[r2SCAN] CaCl2 [R-3m]: unit cell volume (hexagonal axes, 18 atoms) = 521.3 Å³
[PET-OMat-S+D3(BJ) (machine-learned potential)] LiAg2Cl3 (lithium silver chloride) [I4/mmm, no. 139]: unit cell volume (12 atoms) = 237.1 Å³, volume per atom = 19.76 Å³
[r2SCAN] CaAgGa4 intermetallic [C2/m, no. 12]: unit cell volume (Z = 4) = 473.2 Å³
[r2SCAN] Na3Ra5Pt intermetallic [I4mm, no. 107]: unit cell volume = 986.0 Å³, number of formula units Z = 2
[r2SCAN+U] lithium hypomanganate [Pmn21, no. 31]: unit cell volume (16 atoms) = 165.1 Å³
[PBEsol] Co7Cu intermetallic [Imm2, no. 44]: unit cell volume (Z = 2) = 167.9 Å³, volume per atom = 10.50 Å³
[r2SCAN] ZrPdCuGa intermetallic [F-43m, no. 216]: unit cell volume (Z = 4) = 251.0 Å³
[vdW-DF3-opt1] TaWPd2 intermetallic [P4mm, no. 99]: unit cell volume (4 atoms) = 62.97 Å³
[WC] zinc-blende scandium mononitride: unit cell volume (Z = 4) = 114.1 Å³
[PBEsol] Ba2HfO4 (barium hafnium oxide) [I4/mmm, no. 139]: unit cell volume (Z = 2) = 230.0 Å³
[PBEsol] AsGa2N [R3m, no. 160]: unit cell volume (hexagonal axes) = 200.1 Å³, number of formula units Z = 3, volume per atom = 16.67 Å³
[r2SCAN] Li47NO23Tc [Pm, no. 6]: unit cell volume (Z = 1) = 565.9 Å³, volume per atom = 7.860 Å³